Computed values

1. monoclinic Y5Mo2O12 in C2/m, No. 12: r2SCAN unit cell volume (38 atoms) 501.0 Å³, volume per atom 13.18 Å³
2. tetragonal AgGaI4 in I-4, No. 82: r2SCAN+rVV10 unit cell volume 459.7 Å³, number of formula units Z 2, volume per atom 38.31 Å³
3. tetragonal BaHgPH in P4/nmm, No. 129: HSE06 unit cell volume (8 atoms) 177.8 Å³
4. BaPb in P21/m: PBE unit cell volume 169.8 Å³, number of atoms in the cell 4
5. rhombohedral In3BNSb3 in R3m, No. 160: r2SCAN unit cell volume (hexagonal axes, 24 atoms) 605.2 Å³
6. stannite-type Cu2ZnSiTe4: r2SCAN unit cell volume 425.1 Å³, number of formula units Z 2, volume per atom 26.57 Å³
7. tetragonal PMnO3 in P4mm, No. 99: rev-vdW-DF2 (remark: not the ground state) unit cell volume (5 atoms) 58.07 Å³, volume per atom 11.61 Å³
8. monoclinic Pd6Ag3Sb in P21/m, No. 11: r2SCAN unit cell volume (20 atoms) 325.8 Å³
9. half-Heusler MgPdSb: r2SCAN unit cell volume 249.4 Å³, number of atoms in the cell 12
10. trigonal Li2ThI6 in P-31m, No. 162: r2SCAN+rVV10 unit cell volume 328.9 Å³, number of atoms in the cell 9, volume per atom 36.55 Å³
11. triclinic ZrSnGe2O8 in P-1, No. 2: MACE-MPA-0 (machine-learned potential) unit cell volume 124.8 Å³, number of atoms in the cell 12
12. trigonal CsMgTlCl6 in P312, No. 149: r2SCAN unit cell volume 301.1 Å³, number of formula units Z 1, volume per atom 33.45 Å³
13. Ti2AlN in P63/mmc: BLYP unit cell volume (Z = 2) 110.5 Å³
14. rhombohedral MgZnSSe in R3m, No. 160: PBEsol unit cell volume (hexagonal axes) 539.5 Å³, number of formula units Z 6
15. tetragonal CsCeNb2O7 in P4/mmm, No. 123: r2SCAN unit cell volume 171.8 Å³, number of atoms in the cell 11
16. SiC in R-3m: PBE unit cell volume (hexagonal axes, Z = 6) 133.5 Å³
17. In4GaN5 in Imm2: PET-OMAD-S (machine-learned potential) unit cell volume 292.6 Å³, number of formula units Z 2
18. monoclinic SnSi7C8 in Pm, No. 6: PBEsol unit cell volume 175.7 Å³, number of formula units Z 1
19. RbTlBa2Cl6 in R3: r2SCAN unit cell volume (hexagonal axes) 1151 Å³, number of formula units Z 3
20. tetragonal Au2AgPd2Sn in P-4m2, No. 115: HSE06 unit cell volume 120.9 Å³, number of atoms in the cell 6, volume per atom 20.15 Å³
21. tetragonal PdAu3Zn4 in P4/mmm, No. 123: PBEsol unit cell volume (8 atoms) 119.4 Å³
22. rhombohedral Ba2Pd6GeAs in R-3m, No. 166: SevenNet-0 (machine-learned potential) unit cell volume (hexagonal axes) 675.2 Å³, number of formula units Z 3
23. monoclinic Zn3Sb2P4 in Pc, No. 7: r2SCAN+rVV10 unit cell volume (Z = 8) 1637 Å³
24. triclinic AgAu3Cd2O8 in P-1, No. 2: HSE06 unit cell volume 177.9 Å³, number of formula units Z 1
25. rhombohedral LiScHf2O6 in R3, No. 146: r2SCAN unit cell volume (hexagonal axes) 350.9 Å³, number of atoms in the cell 30
26. ScInN2 in I-42d: PBEsol unit cell volume 237.5 Å³, number of formula units Z 4, volume per atom 14.84 Å³
27. orthorhombic YRu2GeC in Cmcm, No. 63: r2SCAN unit cell volume 311.0 Å³, number of formula units Z 4
28. monoclinic BiTe2 in C2/m, No. 12: PBE+D3(BJ) unit cell volume 787.2 Å³, number of atoms in the cell 24, volume per atom 32.80 Å³
29. P2O5 in I213: PBE unit cell volume 502.9 Å³, number of atoms in the cell 28
30. CsBiO2 in C2/c: r2SCAN+rVV10 unit cell volume (16 atoms) 374.9 Å³
31. monoclinic Li5Pd6In5 in C2/m, No. 12: r2SCAN+rVV10 unit cell volume 516.2 Å³, number of atoms in the cell 32, volume per atom 16.13 Å³
32. monoclinic CsSbO2 in C2/c, No. 15: r2SCAN+rVV10 unit cell volume (16 atoms) 369.1 Å³, volume per atom 23.07 Å³